Calculated properties

At the r2SCAN level, HfRu₂Si₂ [No. 139] shows a unit cell volume (10 atoms) of 153.2 Å³.